Computed values

When YZn12 (I4/mmm) is calculated with DFT-r2SCAN, the phonon energy at which the cumulative resistivity at 77 K reaches 50% of its total is 11 meV.
When L12-ordered CuAu3 is calculated with DFT-r2SCAN, the phonon energy at which the cumulative resistivity at 77 K reaches 50% of its total is 8.9 meV.